Crystal	Space group	Theory	L* value	a*	b* coordinate in CIELAB colour space	Metric chroma C*_ab
BaGe2YZn2	P-3m1, trigonal	DFT (r2SCAN)	73	2	9	9
Nb8PdGe2Sb4	I-42m	DFT (r2SCAN)	77	2	3	4
GaNSnY4	Cmcm, orthorhombic	DFT (r2SCAN)	71	5	5	7
CoTe2 (cobalt ditelluride)	P63mc, hexagonal	r2SCAN+rVV10	75	-5	5	7
BaCuSb	P-6m2, hexagonal	r2SCAN+rVV10	73	6	13	14
HfZrCS	P-3m1	DFT (r2SCAN)	73	2	6	6
AlCuMg3RhY3	P-6, hexagonal	DFT (r2SCAN)	82	0.00	4	4
AlHfNi4	F-43m, cubic	DFT (r2SCAN)	78	1	0.00	1
YMg5Pt6	P2/m	DFT (r2SCAN)	83	-1	6	6
Pd8PtTe2	C2/m, monoclinic	DFT (r2SCAN)	82	2	2	2
Ag2AlBaTe4	I-42m, tetragonal	r2SCAN+rVV10	56	1	-8	8
GeS2Sc6Te3	C2/m, monoclinic	DFT (r2SCAN)	66	2	6	6
Cr2Ir3Mg	P4/mmm, tetragonal	DFT (r2SCAN)	82	2	3	4
Ca2PtSn2	C2/m, monoclinic	DFT (r2SCAN)	71	5	-6	8
Ga2NiTi3	P4/mmm, tetragonal	DFT (r2SCAN)	76	-1	-1	1
Ag5Ga4	Immm, orthorhombic	DFT (r2SCAN)	92	-1	2	2
Co8Al	I4/mmm	DFT (r2SCAN)	84	0.00	5	5
Al2BaSi2	I4/mmm, tetragonal	DFT (r2SCAN)	74	0.00	-5	5
Hf2Pt9Sn	P4/mmm, tetragonal	DFT (r2SCAN)	81	0.00	-1	1
Co2Hf3Ir	Cmmm, orthorhombic	DFT (r2SCAN)	72	1	-4	4
InMgZn	P63/mmc, hexagonal	DFT (r2SCAN)	93	2	-1	2
LaYAu2	P4/mmm	DFT (r2SCAN)	79	-4	1	4
Sc6AsP2Te3	C2/m	DFT (r2SCAN)	64	2	0.00	2
AgCaNSr2	P4/mmm, tetragonal	r2SCAN+rVV10	55	-1	-14	14